| Formula | Symmetry | Theory | Result |
|---|---|---|---|
| hexagonal RuSi | #194 | DFT-r2SCAN | unit cell volume 56.55 Å³; number of atoms in the cell 4 |
| chalcopyrite CuBSe2 | I-42d | r2SCAN+rVV10 | unit cell volume (16 atoms) 267.5 Å³ |
| monoclinic Ni3Ta | - | PBE0 | unit cell volume 191.0 Å³; number of formula units Z 4 |
| orthorhombic InHg2CsSe4 | #23 | DFT-HSE06 | unit cell volume (16 atoms) 575.8 Å³ |
| orthorhombic B6N5As | #25 | DFT-r2SCAN | unit cell volume (12 atoms) 84.24 Å³; volume per atom 7.020 Å³ |
| Mo2Si | P-31m | DFT-PBEsol | unit cell volume 155.7 Å³; number of atoms in the cell 9 |
| rhombohedral LaGeBr | #166 | r2SCAN+rVV10 | unit cell volume (hexagonal axes, 18 atoms) 526.3 Å³ |
| Ti2VRuN4 | P-6m2 | DFT-HSE06 | unit cell volume 74.11 Å³; number of atoms in the cell 8 |
| tetragonal Fe2B | - | PET-OMat (a learned potential that was trained on PBE), at its own relaxed structure and not DFT's | unit cell volume 108.4 Å³; number of formula units Z 4; volume per atom 9.030 Å³ |
| CdMnSe2 | Cm | DFT-r2SCAN | unit cell volume (8 atoms) 216.1 Å³ |
| rhombohedral RhNi3NaCs2Te6 | #166 | r2SCAN+rVV10 | unit cell volume (hexagonal axes, Z = 3) 1116 Å³ |
| Cu2Cr3F21 | P-1 | r2SCAN+U+rVV10 | unit cell volume (Z = 2) 685.4 Å³; volume per atom 13.18 Å³ |
| tetragonal MnLaB | #129 | DFT-r2SCAN | unit cell volume (6 atoms) 117.3 Å³ |
| orthorhombic ZnMgGe4O10 | #38 | DFT-r2SCAN | unit cell volume 339.9 Å³; number of formula units Z 2 |
| Sc2Cu2In | P4/mbm | DFT-r2SCAN | unit cell volume (10 atoms) 179.0 Å³ |
| rocksalt SnTe | - | DFT-PBEsol | unit cell volume 247.3 Å³; number of atoms in the cell 8 |
| tetragonal TmB2C2 | #127 | DFT-PBE | unit cell volume 98.80 Å³; number of formula units Z 2 |
| orthorhombic MgBaSi | #62 | DFT-r2SCAN | unit cell volume 334.9 Å³; number of formula units Z 4 |
| orthorhombic PtTbGe2 | #71 | DFT-r2SCAN | unit cell volume (32 atoms) 618.9 Å³ |
| tetragonal La2PSe | #123 | DFT-r2SCAN | unit cell volume 112.3 Å³; number of formula units Z 1; volume per atom 28.08 Å³ |
| orthorhombic Ta2AlScO8 | #44 | r2SCAN+D3(BJ) | unit cell volume 264.1 Å³; number of formula units Z 2 |
| rhombohedral KO3I | #160 | SevenNet-0 (machine-learned potential) | unit cell volume (hexagonal axes, 15 atoms) 281.7 Å³ |
| cubic ordered Zn0.75Hg0.25Se | #215 | Stillinger-Weber (force field) | unit cell volume (8 atoms) 191.9 Å³ |
| orthorhombic HfPb2OS3 | #71 | DFT-PBEsol | unit cell volume 303.6 Å³; number of formula units Z 2 |